LAK gives ceria (CeO₂) a unit cell volume of 165.7 Å³ and a number of atoms in the cell of 12.

r2SCAN+rVV10 predicts that orthorhombic Cs2 Mn1 Sn1 Te4 in No. 70 has a cell volume V of 2625 Å³ and a number of formula units Z of 8.

r²SCAN gives cubic Fe15 Ir1 in No. 221 a unit cell volume (Z = 1) of 191.4 Å³.

HSE12s predicts that AlNi2Cu3 in P6/mmm has a conventional cell volume (Z = 1) of 76.62 Å³.

BEEF-vdW predicts that alpha-Bi₂Se₃ has a cell volume (hexagonal axes, Z = 3) of 484.5 Å³.

r2SCAN+SOC gives tetragonal Bi3 Cd4 Cs1 in No. 123 a volume of the conventional unit cell (Z = 1) of 276.5 Å³.

GGA-PBEsol gives orthorhombic Al1 F5 Nb1 in No. 71 (remark: doubtful: a missing or small moment may come from starting with too little spin, or none) a unit-cell volume (Z = 2) of 181.5 Å³.

SG4 gives Si in Cmmm a cell volume of 29.17 Å³ and a number of atoms in the cell of 2.

WC predicts that monoclinic Ag2 Co1 Y8 in No. 12 has a unit cell volume (Z = 2) of 562.3 Å³ and a volume per atom of 25.56 Å³.

r²SCAN predicts that rock-salt HfC in Fm-3m has a cell volume V (8 atoms) of 99.93 Å³ and a volume per atom of 12.49 Å³.

GGA-PBE predicts that monoclinic B4 Co1 Nd1 Ni2 in No. 6 has a volume of the conventional unit cell (8 atoms) of 84.55 Å³ and a volume per atom of 10.57 Å³.

PBE+D3(BJ) gives AsSbSTe2 in R3m a cell volume V (hexagonal axes, 15 atoms) of 395.0 Å³ and a volume per atom of 26.33 Å³.

r2SCAN+rVV10 predicts that trigonal Sb1 Sn1 Te1 in No. 164 has a conventional cell volume of 195.3 Å³ and a number of atoms in the cell of 6.

r²SCAN predicts that orthorhombic Au1 K2 Li7 in No. 38 has a volume of the unit cell (20 atoms) of 581.6 Å³.

r²SCAN predicts that KLaNbTiO6 in F-43m has a unit cell volume (Z = 4) of 498.6 Å³ and a volume per atom of 12.46 Å³.

EAM (force field) predicts that tetragonal Mg3 Pd12 W1 in No. 123 has a unit cell volume (Z = 1) of 256.7 Å³.